Crystal; Space group; System; Theory; Remark; Result
rhombohedral ordered Ga1.5Al0.5O3; No. 148; Vac_{O} defect, site 18f at 0.01 0.7 0.12; r2SCAN with HSE06 band edges; further charges may be stable; emission width at 300 K (hole capture at charge 0) 0.73 eV
monoclinic Ba5In4; No. 12; -; r²SCAN; -; resistivity times mean free path along worst axis 44.6 ×10⁻¹⁶ Ω m²
NaRhO2(0001)/CuInS2(101) junction; -; -; r2SCAN+rVV10; -; "work of separation 0.771 J/m²; shortest distance across 2.71 Å; interface dipole -3.40 eV"
orthorhombic GdYPt2Ga4; No. 38; -; r²SCAN; -; "mean Bader charge (Gd) 1.57 e; mean Bader charge (Y) 1.72 e; mean Bader charge (Pt) -1.63 e; mean Bader charge (Ga) -0.01 e"
hexagonal Gd3CuGeS7; No. 173; -; r²SCAN; -; "hole mass (in the ab plane) 1.1 m_e; hole mass (along c) 4.3 m_e"
Pt3ScO6; Cmmm; -; r²SCAN; -; volume 11.7 Å³/atom
ErSCl; Pmmn; -; r2SCAN+rVV10; -; "quadrupole coupling size (Cl) 7.44 MHz; highest NQR line (Cl) 3.96 MHz"
orthorhombic SnSeS; No. 31; -; r2SCAN+rVV10; -; bulk modulus 33 GPa